At the r²SCAN+rVV10 level, Rb<sub>2</sub>YbI<sub>4</sub> in I4/mmm shows a unit-cell volume (Z = 2) of 661.2 Å³.